First-principles data

Sr3P6O6N8 [P-3], interstitial N, in equilibrium with the phases into which the crystal would decompose by r²SCAN with HSE06 band edges (remark: further charges may be stable) -> formation energy with the Fermi level at midgap 2.69 eV
ordered In₀.₅Al₀.₅P [I4̄2d], Mg_In, at the defect's most favorable μ limit by r²SCAN with HSE06 band edges -> formation energy with the Fermi level at midgap 0.34 eV
SrMgP3O2N5 [P21/c], C on N's site, site 4e at 0.32 0.02 0.7, in the growth that favours it most by r²SCAN with HSE06 band edges -> formation energy with the Fermi level at midgap 1.75 eV
bismuth tantalum oxide Bi₇Ta₃O₁₈ [C2/m], V_Bi, Wyckoff position 8j (0.15, 0.25, 0.34), chemical potential limit giving the lowest defect formation energy by r²SCAN with HSE06 band edges -> formation energy with the Fermi level at midgap 0.02 eV
lithium tantalum oxide LiTa₃O₈ [C2/c], F_O, 8f site at (0.15, 0.05, 0.06), most favorable growth conditions for the defect by r²SCAN with HSE06 band edges (remark: further charges may be stable) -> formation energy with the Fermi level at midgap -1.31 eV
CuZn3InS5 [P1], F on S's site, site 1a at 0.37 0.2 0.4, in the growth that favours it most by r²SCAN with HSE06 band edges (remark: further charges may be stable) -> formation energy with the Fermi level at midgap 1.25 eV
MgCd7Te8 [F-43m], Cd on Mg's site, in the growth that favours it most by r²SCAN+rVV10 with HSE06 band edges -> formation energy with the Fermi level at midgap -0.01 eV
CaZnOS [P6₃mc], V_Ca, at the defect's most favorable μ limit by r²SCAN with HSE06 band edges -> formation energy with the Fermi level at midgap 2.42 eV
Cu₂MgSiTeSe₃ [Cm], Zn_Cu, at the defect's most favorable μ limit by r²SCAN with HSE06 band edges (remark: further charges may be stable) -> formation energy with the Fermi level at midgap 0.79 eV
LaB3O6 [C2/c], O vacancy, site 8f at 0.11 0.11 0.72, in the growth that favours it most by r²SCAN with HSE06 band edges (remark: further charges may be stable) -> formation energy with the Fermi level at midgap 1.62 eV
orthorhombic Sc₂Mo₃O₁₂, Mg_Sc, at the defect's most favorable μ limit by r²SCAN with HSE06 band edges -> formation energy with the Fermi level at midgap 0.68 eV
K<sub>4</sub>ZnAs<sub>2</sub> [R-3m], Zn antisite on the K site, growth environment most conducive to this defect, lattice site 6c (0, 0, 0.38) by r²SCAN+rVV10 with HSE06 band edges (remark: further charges may be stable) -> formation energy with the Fermi level at midgap 1.57 eV
chalcostibite CuSbS₂ [Pnma], Tb_Sb, at the defect's most favorable μ limit by r²SCAN+rVV10 with HSE06 band edges -> formation energy with the Fermi level at midgap 0.96 eV
Cd3SiO5 [P4/nmm], In on Cd's site, site 2c at 0.25 0.25 0.46, in the growth that favours it most by r²SCAN with HSE06 band edges (remark: further charges may be stable) -> formation energy with the Fermi level at midgap -1.31 eV
beta-SbO₂, Hᵢ, at the defect's most favorable μ limit by r²SCAN with HSE06 band edges -> formation energy with the Fermi level at midgap 0.28 eV
BaTeS₃ [Pnma], Sb_Te, at the defect's most favorable μ limit by r²SCAN+rVV10 with HSE06 band edges -> formation energy with the Fermi level at midgap 0.34 eV